Calculated properties

Compound  Symmetry  Theory  Result
B2 PtAl  Pm-3m  vdW-DF2  volume of the conventional unit cell (Z = 1) 31.83 Å³
YCaGeH  P-6m2, no. 187  LDA  unit cell volume (Z = 1) 83.38 Å³
YScS2  Cm  BEEF-vdW  volume of the unit cell 158.5 Å³; number of atoms in the cell 8; volume per atom 19.81 Å³
ordered CoAgIn1.5Al1.5  Pm, no. 6  vdW-DF-C09  cell volume V 176.7 Å³; number of atoms in the cell 10
PtCu2Al intermetallic  P4/mmm, no. 123  PBEsol  unit cell volume (4 atoms) 51.48 Å³; volume per atom 12.87 Å³
MnSb (manganese antimonide)  Pmma, no. 51  r2SCAN  volume of the unit cell (8 atoms) 176.4 Å³; volume per atom 22.05 Å³
Ba2InRh3O8 (barium indium rhodium oxide)  R3m, no. 160  PBEsol  volume of the conventional unit cell (hexagonal axes) 627.6 Å³; number of formula units Z 3
BaAuI3 (barium gold iodide)  Cm, no. 8  r2SCAN  conventional cell volume (10 atoms) 457.9 Å³; volume per atom 45.79 Å³
BaCu2In5 intermetallic  Immm, no. 71  r2SCAN  volume of the conventional unit cell 379.7 Å³; number of atoms in the cell 16
Ca6AuMg intermetallic  C2/m, no. 12  PET-OMAD-S (machine-learned potential)  volume of the conventional unit cell (16 atoms) 531.1 Å³
BaPdO3 (barium palladium oxide)  P63mc, no. 186  r2SCAN  cell volume 150.9 Å³; number of formula units Z 2; volume per atom 15.09 Å³
ZnInGaSe4 (zinc indium gallium selenide)  R3m, no. 160  r2SCAN  cell volume (hexagonal axes, Z = 3) 529.0 Å³
FeB-type CuY  -  r2SCAN  unit cell volume (8 atoms) 171.8 Å³; volume per atom 21.48 Å³
Zr3ScSb2  P-4m2  HSE06  volume of the unit cell 133.5 Å³; number of formula units Z 1; volume per atom 22.26 Å³
ZrFe2Sn  Fm-3m  PET-MAD-S 1.6 (machine-learned potential)  unit cell volume 238.5 Å³; number of formula units Z 4
TaPd6Bi intermetallic  P4/mmm, no. 123  HSE06  cell volume V (8 atoms) 129.5 Å³